Simulation summary

Calculations on orthorhombic InS with MACE-MPA-0+D3(BJ) (machine-learned potential) yield a unit-cell volume (Z = 4) of 187.1 Å³ and a volume per atom of 23.39 Å³.

Calculations on wurtzite GaN with PET-OMAD-S (machine-learned potential) yield a unit-cell volume (Z = 2) of 45.52 Å³.

Calculations on Rb2LiI3Br6 (C2/m) with PET-OMAD-S (machine-learned potential) yield a unit cell volume (24 atoms) of 901.0 Å³ and a volume per atom of 37.54 Å³.

With vdW-DF-cx, we obtain for NbHgI4 (C2/m, #12) (remark: doubtful: it relaxed to a cell whose proportions differ from the given one's by over 8%) a unit cell volume (Z = 2) of 404.7 Å³.

Calculations on La23MoO24(O2)12 (Pm, #6) with r2SCAN meta-GGA yield a conventional cell volume (72 atoms) of 1107 Å³.

With HSEsol, we obtain for Ba2HgWO6 (C2, #5) a unit cell volume (Z = 2) of 391.8 Å³ and a volume per atom of 19.59 Å³.

Calculations on NaMo2O4 (P-1, #2) with r2SCAN+rVV10 yield a volume of the conventional unit cell (Z = 2) of 168.6 Å³.

Calculations on K2NiCl5 (I4mm, #107) with GGA-PBEsol yield a cell volume V (16 atoms) of 421.2 Å³.

With r2SCAN+rVV10, we obtain for GaHf2Te4 (C2/m, #12) a volume of the conventional unit cell (Z = 2) of 426.2 Å³.

With PET-OMAD-S (machine-learned potential), we obtain for CuAgGa2Br8 (C2) a cell volume (Z = 2) of 741.3 Å³ and a volume per atom of 30.89 Å³.

With GFN1-xTB (tight binding), we obtain for TiPt2SSe5 (P3m1, #156) (remark: doubtful: it relaxed to a cell whose proportions differ from the given one's by over 8%) a conventional cell volume (Z = 1) of 164.6 Å³ and a volume per atom of 18.29 Å³.

Calculations on W2S (P4/nmm, #129) with GFN1-xTB (tight binding) (remark: doubtful: it relaxed to a cell whose proportions differ from the given one's by over 8%) yield a cell volume of 103.1 Å³, a number of formula units Z of 2 and a volume per atom of 17.18 Å³.

With MACE-MPA-0+D3(BJ) (machine-learned potential), we obtain for W2MoS3Se3 (Cm, #8) a volume of the unit cell (Z = 2) of 342.0 Å³.

With r2SCAN meta-GGA, we obtain for IrVO4 (Pnc2, #30) a volume of the unit cell of 121.7 Å³ and a number of atoms in the cell of 12.

Calculations on Tl2AgCuCl5 (Cmc21, #36) with r2SCAN+U+rVV10 yield a cell volume (Z = 4) of 883.1 Å³.

With SevenNet-l3i5 (machine-learned potential), we obtain for Fe3Au8 (C2/m, #12) (remark: doubtful: it relaxed to a cell whose proportions differ from the given one's by over 8%) a cell volume of 362.3 Å³, a number of formula units Z of 2 and a volume per atom of 16.47 Å³.